DFT results

## MnB4 (Immm)
r²SCAN+SOC results
density of states within about 0.2 eV of the Fermi level: 0.099 states/eV per atom
largest spin moment on one atom: 0.715 μB
largest orbital moment on one atom, in size: 0.001 μB

## V4Cr3 (010) (Cm, #8), 7.2 Å film
DFT (PBEsol) results
density of states within about 0.2 eV of the Fermi level: 1.254 states/eV per atom

## ScZrPSe (R3m, #160)
HISS results
density of states within about 0.2 eV of the Fermi level: 0.190 states/eV per atom
mean Fermi velocity: 3.919 10⁵ m/s

## Nb2MoNi (P4/mmm, #123)
OFR2 results
density of states within about 0.2 eV of the Fermi level: 0.969 states/eV per atom
mean Fermi velocity: 3.169 10⁵ m/s